Calculated properties

According to DFT (r2SCAN), RbPbCl₃ (R-3) has an average volume per atom of 36 Å³ per atom. According to r2SCAN+SOC, a neutral Sb interstitial in Sn6Sb2TeSe3 (P-1) (36-atom cell) has a DOS within ~0.4 eV of EF of 0.311 states/eV per atom. According to DFT (r2SCAN), Ta₂NbIr (Fm-3m) has a DOS at EF with SOC of 0.22 per eV per atom and a SOC-corrected cohesive energy of 7.41 eV atom⁻¹. According to rVV10, C₁₄H₂₄CoN₂O₁₅P₄ (C2/c) has a largest atomic spin magnetic moment of 2.571 μ_B. At the r2SCAN+U level, CuWO₄ (P-1) shows an E_hull of 45 meV/atom and a theoretical density of 6.04 g/cm3. When CuWO4 (distorted wolframite, P-1) is measured, the density is 7.79 g/cm³ (single crystal, X-ray density, X-ray diffraction). At the r2SCAN+U level, AgZnCrF₆ (P-31c) shows an asymptotic Curie temperature of 0.009 K. According to HSE06 + spin-orbit coupling, the In₀.₁₈₇₅Al₀.₈₁₂₅P₀.₈₇₅Sb₀.₁₂₅–GaAs heterointerface on GaAs(001) has a CBO (GaAs relative to In₀.₁₈₇₅Al₀.₈₁₂₅P₀.₈₇₅Sb₀.₁₂₅) of 0.047 eV, a VBO (In₀.₁₈₇₅Al₀.₈₁₂₅P₀.₈₇₅Sb₀.₁₂₅ relative to GaAs) of -0.536 eV, a computed energy gap of In₀.₁₈₇₅Al₀.₈₁₂₅P₀.₈₇₅Sb₀.₁₂₅ of 1.794 eV and a computed energy gap of GaAs of 1.304 eV. According to hybrid DFT (HSE06), Ca3MnN3 (Cmcm) has an ion-clamped dielectric constant of 6.32, an index of refraction (n) of 2.51, a birefringence δ of 0.271, a below-gap reflectance of 0.186 and an αel of 16.2 Å³ per formula unit.